At the EAM (force field) level, D03 NiFe3 shows a conventional cell volume of 187.0 Å³, a number of atoms in the cell of 16 and a volume per atom of 11.69 Å³. According to PBEsol, Ni2CrB3 (Amm2) has a volume of the conventional unit cell (Z = 4) of 191.8 Å³. At the vdW-DF3-opt1 level, TaMo2TiTe8 (P-6m2) shows a unit-cell volume of 310.0 Å³, a number of formula units Z of 1 and a volume per atom of 25.84 Å³. According to r2SCAN+rVV10, V2O5 (C2/m) has a unit cell volume (14 atoms) of 172.8 Å³ and a volume per atom of 12.34 Å³. At the r2SCAN level, Cr3W2Si (Amm2) shows a cell volume of 156.0 Å³ and a number of atoms in the cell of 12. At the PBEsol level, InAl3La4O12 (P-1) shows a cell volume (20 atoms) of 231.7 Å³. According to PET-OMat-S (machine-learned potential), PdTiHf5Sb (Pmm2) has a cell volume of 161.6 Å³ and a number of formula units Z of 1. According to HSE06, Ra4AcThMo2O12 (Cc) has a unit-cell volume (80 atoms) of 1365 Å³. According to r2SCAN+rVV10, yttrium selenide fluoride (R-3m) has a unit cell volume (hexagonal axes, 18 atoms) of 378.0 Å³ and a volume per atom of 21.00 Å³. According to WC, TaFeSr2O6 (P4/mmm) has a cell volume of 123.5 Å³ and a number of atoms in the cell of 10. At the r2SCAN+rVV10 level, La2TeS2 (I-42d) shows a unit cell volume of 2234 Å³, a number of formula units Z of 16 and a volume per atom of 27.92 Å³. According to PET-OMAD-S (machine-learned potential), purple plague (AuAl2) (Fm-3m) has a conventional cell volume of 216.5 Å³, a number of formula units Z of 4 and a volume per atom of 18.04 Å³. At the r2SCAN+rVV10 level, tripotassium arsenide (P63/mmc) shows a cell volume V of 290.9 Å³, a number of formula units Z of 2 and a volume per atom of 36.36 Å³. At the HISS level, Pb3La4 (R-3) (remark: doubtful) shows a volume of the conventional unit cell (hexagonal axes, Z = 6) of 1493 Å³. At the r2SCAN level, SrLaRh2N2 (P-4m2) shows a volume of the unit cell of 109.7 Å³ and a number of formula units Z of 1. According to WC, WV2 (Fmmm) has a volume of the conventional unit cell (12 atoms) of 167.2 Å³ and a volume per atom of 13.93 Å³.